Compound  Space group  Method  Result
Mo$_{3}$W$_{2}$Al  P4/mmm  HISS  volume of the unit cell (Z = 1) 91.78 Å³; volume per atom 15.30 Å³
CaAgO2  P4/mmm  TPSS  volume of the unit cell (Z = 1) 52.46 Å³; volume per atom 13.12 Å³
La$_{2}$Pd$_{4}$Pt$_{2}$Al  C2/m  DFT-PBEsol  volume of the unit cell (Z = 2) 332.9 Å³
La$_{2}$ScInO$_{6}$  P2$_{1}$/c  r2SCAN+D3(BJ)-ATM  volume of the unit cell 272.3 Å³; number of atoms in the cell 20
Ti4MgCd  Cmmm  DFT (r2SCAN)  volume of the unit cell 219.8 Å³; number of formula units Z 2
LiBa4Bi3O12  Im-3m  DFT (r2SCAN)  volume of the unit cell (40 atoms) 615.7 Å³
TaNbBi$_{2}$  Cm  r2SCAN+SOC  volume of the unit cell 366.4 Å³; number of formula units Z 4; volume per atom 22.90 Å³
hcp Pb  -  DFT-PBEsol  volume of the unit cell (2 atoms) 59.69 Å³
Sc$_{3}$IrO  Cmcm  DFT (r2SCAN)  volume of the unit cell (20 atoms) 322.2 Å³; volume per atom 16.11 Å³
Fe$_{8}$Ag  I4/mmm  DFT (r2SCAN)  volume of the unit cell 224.5 Å³; number of formula units Z 2
Tl$_{2}$WO$_{6}$  P2/c  DFT (r2SCAN)  volume of the unit cell (Z = 4) 481.3 Å³
BaZrPb2O7  Imma  SevenNet-l3i5 (machine-learned potential)  volume of the unit cell 663.3 Å³; number of atoms in the cell 44
DyPd2In  Fm-3m  DFT-PBEsol  volume of the unit cell (Z = 4) 299.8 Å³; volume per atom 18.74 Å³
ZrTiSi2  Pmc21  DFT-PBEsol  volume of the unit cell 128.0 Å³; number of formula units Z 2
PbGe7  P-4m2  DFT-PBEsol  volume of the unit cell 199.5 Å³; number of formula units Z 1
Mg$_{2}$PtAu  Fm-3m  r2SCAN+rVV10  volume of the unit cell 259.8 Å³; number of atoms in the cell 16
Cs$_{2}$TlMoF$_{6}$  Fm-3m  r2SCAN+U  volume of the unit cell 836.0 Å³; number of atoms in the cell 40
In2PSb  R3m  DFT-PBEsol  volume of the unit cell (hexagonal axes) 358.0 Å³; number of atoms in the cell 12; volume per atom 29.83 Å³
Cu$_{2}$Al$_{3}$  P-3m1  EAM (force field)  volume of the unit cell (5 atoms) 79.78 Å³
In3Ga5P8  Pm  DFT-PBEsol  volume of the unit cell 351.2 Å³; number of atoms in the cell 16
CuPt-ordered InAlP2  R3m  SevenNet-l3i5 (machine-learned potential)  volume of the unit cell (hexagonal axes) 281.2 Å³; number of atoms in the cell 12; volume per atom 23.44 Å³
Mg3SSeTe  No. 156  PET-OMat-S (machine-learned potential)  volume of the unit cell (6 atoms) 167.5 Å³
SnMoO$_{4}$  I4$_{1}$md  r2SCAN+U  volume of the unit cell (24 atoms) 284.4 Å³
LaCoGe2  Cmcm  DFT (r2SCAN)  volume of the unit cell (Z = 4) 306.5 Å³
SrSiCO  P3m1  SevenNet-l3i5 (machine-learned potential)  volume of the unit cell 72.55 Å³; number of atoms in the cell 4; volume per atom 18.14 Å³
HgGa4Bi4Te  R3m  DFT-PBEsol  volume of the unit cell (hexagonal axes, 30 atoms) 968.5 Å³
SrRuRhSi$_{2}$  I-4m2  AM05  volume of the unit cell 175.5 Å³; number of formula units Z 2
Ti$_{5}$VFe$_{6}$  Immm  SevenNet-l3i5 (machine-learned potential)  volume of the unit cell 307.7 Å³; number of atoms in the cell 24
VSbO$_{5}$  C2/c  LDA+U  volume of the unit cell 396.6 Å³; number of formula units Z 4
Gd$_{3}$Ru$_{2}$Ga  Fd-3m  PBE+U  volume of the unit cell 2079 Å³; number of atoms in the cell 96
La$_{3}$CuGeSe$_{7}$  P6$_{3}$  vdW-DF-cx  volume of the unit cell 599.0 Å³; number of formula units Z 2
ordered CaZn$_{1.5}$Cd$_{0.5}$SeTe$_{2}$  C2  PET-OMat-S (machine-learned potential)  volume of the unit cell 787.5 Å³; number of atoms in the cell 24; volume per atom 32.81 Å³